GdY3Te4I4 [Cmm2] by DFT-r2SCAN (remark: the magnetic order is undecided) → magnetic moment 7.00 μB/formula unit
Gd2NBr3 [P-1] by PBE+U → net moment 0.00 μB/formula unit
TiBiCo2O6 [R3] by DFT-PBEsol (remark: another spin order may be lower) → magnetic moment 3.00 μB/formula unit
Th2Ni3Si2 [Cmcm] by DFT-r2SCAN → net magnetic moment 0.00 μB per formula unit
Sc3TiPd4Sb4 [P-43m] by r²SCAN+rVV10 (remark: the magnetic order is undecided) → magnetic moment 0.00 μB per formula unit
Ti2CuZnGe2 [Pmn2_1] by DFT-r2SCAN → net moment 0.00 μB/formula unit
SrAl3Si [P4/mmm] by DFT-r2SCAN → net moment per formula unit 0.00 μB
CsSn2Br5 [I4/mcm] by r²SCAN+rVV10 → total spin moment 0.00 μB/formula unit
In2Ni2Te [P-6m2] by DFT-HSE06 (remark: another spin order may be lower) → net magnetic moment 0.90 μB/formula unit
TaMo2B2 [P4/mbm] by DFT-r2SCAN → magnetic moment 0.00 μB/formula unit
Mg8Sn [I4/mmm] by DFT-r2SCAN → net moment 0.00 μB/formula unit
WReSe4 [P-6m2] by DFT-PBE (remark: another spin order may be lower) → total magnetic moment 0.51 μB per formula unit
NbCo4Ge5 [P4/mmm] by DFT-r2SCAN (remark: another spin order may be lower) → net moment 3.50 μB per formula unit
ReN2 [P4/mbm] by DFT-r2SCAN → magnetic moment per formula unit 0.00 μB
Sc12Co6Zn [Im-3] by DFT-r2SCAN → total magnetic moment 0.80 μB per formula unit
CuCrCl4 [P1] by DFT-r2SCAN → magnetic moment per formula unit 3.0 μB